Within r²SCAN, EuCoOSe in P63mc, hexagonal is found to have a total magnetic moment of 4.0 μB per formula unit. Within r²SCAN, Lu2RhIr in Fm-3m, cubic is found to have a total magnetic moment of 0.00 μB per formula unit. TiMoB4 in P6/mmm, hexagonal was studied in r²SCAN, where its total magnetic moment equals 0.00 μB per formula unit. Within r²SCAN, AgIrO3 in Fd-3m, cubic is found to have a total magnetic moment of 0.00 μB per formula unit. Within r2SCAN+D4, half-Heusler TiNiSb (remark: in its own antiferromagnetic order) is found to have a total magnetic moment of 0.00 μB per formula unit. Within r2SCAN+rVV10, NaInNb2Te4 in P-3m1, trigonal is found to have a total magnetic moment of 0.00 μB per formula unit. Within GGA-PBEsol, ThTe in Pm-3m is found to have a total magnetic moment of 0.00 μB per formula unit. Within AM05, jacobsite (Mn ferrite) is found to have a total magnetic moment of 5.00 μB per formula unit. Within r2SCAN+rVV10, BaMg3HgTe5 in P213, cubic is found to have a total magnetic moment of 0.00 μB per formula unit. Within HSE06, WMoO6 in I212121, orthorhombic is found to have a total magnetic moment of 0.00 μB per formula unit. Within GGA-PBEsol, InFeO3 in R-3c, rhombohedral (remark: another spin order may be lower) is found to have a total magnetic moment of 2.43 μB per formula unit. Within r2SCAN+rVV10, HfSnO3 in R-3, rhombohedral is found to have a total magnetic moment of 0.00 μB per formula unit. Within r2SCAN+rVV10, CuCd2InSe4 in I-4, tetragonal is found to have a total magnetic moment of 0.00 μB per formula unit. Pt2NiGa in I4/mmm, tetragonal was studied in r²SCAN, where its total magnetic moment equals 0.00 μB per formula unit. RbNa2Nb3O9 in P3c1 was studied in r²SCAN, where its total magnetic moment equals 0.00 μB per formula unit. Within GGA-PBEsol, Ta5N6 in P63/mcm, hexagonal is found to have a total magnetic moment of 0.00 μB per formula unit. Within r²SCAN, TmMgAg4 in F-43m, cubic (remark: 4f moments left out) is found to have a total magnetic moment of 0.00 μB per formula unit. Within rev-vdW-DF2, TlLuHgSe3 in Cmcm, orthorhombic is found to have a total magnetic moment of 0.00 μB per formula unit. Within optB86b-vdW, BiSn5Se6 in P21/m, monoclinic is found to have a total magnetic moment of 0.00 μB per formula unit. Within r2SCAN+rVV10, Al7P5Se3 in P3m1 is found to have a total magnetic moment of 0.00 μB per formula unit. Within GGA-PBE, Cs2ReOF4 in P4/mmm, tetragonal is found to have a total magnetic moment of 0.00 μB per formula unit. Li3MnAu4Sn4 in P-43m was studied in r²SCAN, where its total magnetic moment equals 3.91 μB per formula unit. half-Heusler LuPdSb in F-43m, cubic was studied in HSE06, where its total magnetic moment equals 0.00 μB per formula unit. EuRhIn2 in Cmcm, orthorhombic was studied in r²SCAN, where its total magnetic moment equals 6.94 μB per formula unit.